Simulation summary

formula  space group  theory  result
rhombohedral HoSbTe3  R-3m  r²SCAN+rVV10  volume of the conventional unit cell (hexagonal axes, Z = 6) 1007 Å³
tetragonal osmium technetium oxide (OsTcO6)  P4/mmm  PBEsol  volume of the conventional unit cell 103.9 Å³; number of atoms in the cell 8
monoclinic Mo2S3Se  C2/m  PET-MAD-S 1.6+D3(BJ) (machine-learned potential)  volume of the conventional unit cell (24 atoms) 446.6 Å³
rhombohedral As2B5P2Sb  R3m  PET-MAD-S 1.6 (machine-learned potential)  volume of the conventional unit cell (hexagonal axes) 411.6 Å³; number of formula units Z 3